First-principles data

Ta26W3Bi (P4/mmm) by DFT (PBEsol) => conventional cell volume (30 atoms) 531.6 Å³, volume per atom 17.72 Å³
MgPt2Zn3Si2 (P3m1) by r2SCAN meta-GGA => unit cell volume 123.2 Å³, number of formula units Z 1, volume per atom 15.40 Å³
Nb2Sr3CS4 (P2_1/c) by r2SCAN meta-GGA => cell volume 1825 Å³, number of atoms in the cell 80
SrNiCoF6 (P-31c) by r²SCAN+U => unit cell volume (Z = 2) 254.0 Å³
SrLi4Sb2 (R-3m) by DFT-LDA => conventional cell volume (hexagonal axes) 454.8 Å³, number of atoms in the cell 21
Zn5S3SeTe (R3m) by DFT-LDA => unit cell volume (hexagonal axes) 628.1 Å³, number of formula units Z 3
Al4BeMgCuLi3Se2S8 (P1) by r2SCAN meta-GGA => unit-cell volume 1583 Å³, number of formula units Z 4
Al5W2Ta (P4/mmm) by PET-MAD-S 1.6 (machine-learned potential) => unit cell volume (8 atoms) 123.9 Å³
Ga3RuSc (Pm-3m) by r2SCAN meta-GGA => cell volume V (15 atoms) 240.2 Å³
Ta2NbSi3C6 (P3m1) by r²SCAN+D3(BJ) => unit cell volume (Z = 1) 145.7 Å³
SrBa2SiO5 (I4/mcm) by HSE06 hybrid DFT => unit-cell volume (Z = 4) 578.2 Å³
C16H26O2S2 (P-1) by r²SCAN+rVV10 => unit cell volume (46 atoms) 395.6 Å³